DFT results

PET-OMAD, anharmonic (SCPH), at 300 K, on a structure that the potential relaxed and DFT didn't gives CuAu2AsO4 in P1, triclinic (temperature: 300) a SCPH atomic volume at 300 K using a machine learning interatomic potential of 14.67 Å^3/atom and a S_vib (300 K, SCPH, MLIP) of 240.0 J/(mol K).